Calculated properties

| Crystal | Symmetry | Method | Result |
|---|---|---|---|
| CrVO4 (chromium vanadate) | Imma | r²SCAN+U | conventional cell volume (Z = 4) 242.9 Å³ |
| AgCuZnAl | F-43m | DFT (PBEsol) | conventional cell volume (16 atoms) 225.3 Å³ |
| PtCu | Cmcm | TPSS | conventional cell volume 108.6 Å³; number of atoms in the cell 8 |
| Mg2SnO4 (magnesium orthostannate) | Pbam | r2SCAN meta-GGA | conventional cell volume 155.3 Å³; number of formula units Z 2 |
| UAuP | P6_3/mmc | DFT (PBE) | conventional cell volume (6 atoms) 122.0 Å³; volume per atom 20.34 Å³ |
| ordered AlSb0.25As0.5P0.25 | P-42m | PET-OMAD-S+D3(BJ) (machine-learned potential) | conventional cell volume (8 atoms) 184.1 Å³; volume per atom 23.01 Å³ |
| wurtzite cadmium selenide | - | Stillinger-Weber (force field) | conventional cell volume (4 atoms) 110.7 Å³; volume per atom 27.68 Å³ |
| ZrCoZn | Cmcm | HSE06 hybrid DFT | conventional cell volume 182.1 Å³; number of atoms in the cell 12 |
| SrInAlTe4 | P4/nbm | PET-OMat-S (machine-learned potential) | conventional cell volume 508.7 Å³; number of formula units Z 2 |
| InHf3F15 | R-3c | r2SCAN meta-GGA | conventional cell volume (hexagonal axes) 1396 Å³; number of formula units Z 6 |
| Hf5Ni12 | I-4m2 | r2SCAN meta-GGA | conventional cell volume (34 atoms) 469.5 Å³ |
| Li4OS | P-43m | DFT (PBE) | conventional cell volume (Z = 1) 103.9 Å³ |